When ScLaBiFeO₆ (R3, No. 146) is calculated with r2SCAN meta-GGA (remark: not the ground state), the unit cell volume (hexagonal axes) is 388.0 Å³ and the number of formula units Z is 3.
We ran r2SCAN meta-GGA on MgV₂O₆ (C2/m, No. 12) and found that its unit cell volume (Z = 2) is 234.2 Å³.
When Al₄P₃Sb (P3m1, No. 156) is calculated with rMS-RPBEl, the volume of the conventional unit cell is 183.9 Å³ and the number of formula units Z is 1.
We ran r2SCAN+rVV10 on Sb2S3 (P-1) and found that its cell volume is 559.8 Å³ and its number of formula units Z is 4.